tetragonal zinc orthotitanate | DFT (r2SCAN) | specific heat capacity at 300 K: 0.573 J/(g K)
Cu2GaAlS4 (I-4) | DFT (r2SCAN) | specific heat capacity at 300 K: 0.505 J/(g K)